* Ti2CrN3 (space group P-3m1): PBEsol unit cell volume 53.92 Å³, number of atoms in the cell 6, volume per atom 8.987 Å³
* Mg3BeAs2O (space group P4/mmm): HSE06 unit cell volume (Z = 1) 130.8 Å³
* rhombohedral PtTe (space group R-3m): PBE0 unit cell volume (hexagonal axes, Z = 6) 276.8 Å³
* half-Heusler NiSbSc (space group F-43m): PBEsol+U unit cell volume (12 atoms) 215.1 Å³
* Ta3Mn (space group P4/mmm): HSE06 unit cell volume 65.01 Å³, number of atoms in the cell 4
* orthorhombic AgLiPd₂Zr₂ (space group Amm2): SG4 unit cell volume (Z = 2) 206.2 Å³, volume per atom 17.18 Å³
* Mg2LaPt (space group Cmcm): PET-MAD-S 1.6 (machine-learned potential) unit cell volume 373.4 Å³, number of formula units Z 4
* tetragonal Ge₃NbSi₃W₂ (space group I4mm): r2SCAN unit cell volume 262.8 Å³, number of formula units Z 2
* monoclinic I₈K₂Sn₃ (space group C2/m): r2SCAN+rVV10 unit cell volume (26 atoms) 1165 Å³
* triclinic CsSe₂TeV (space group P-1): LDA unit cell volume 298.2 Å³, number of formula units Z 2
* orthorhombic AsMg₆ (space group Pmm2): r2SCAN unit cell volume 1769 Å³, number of formula units Z 11
* tetragonal Ca₂Ir₄LiSi₃ (space group P-4m2): PBEsol unit cell volume 163.4 Å³, number of atoms in the cell 10
* Mg4TaNbN6 (space group Cm): SevenNet-l3i5 (machine-learned potential) unit cell volume 325.0 Å³, number of formula units Z 2
* hexagonal AuGeSc (space group P6₃mc): WC unit cell volume (Z = 2) 109.7 Å³
* orthorhombic AgAsCs₂ (space group Cmcm): HSE06 unit cell volume (Z = 4) 604.1 Å³
* tetragonal RhRuZr₆ (space group I4/mmm): MS-PBEl unit cell volume (16 atoms) 322.1 Å³, volume per atom 20.13 Å³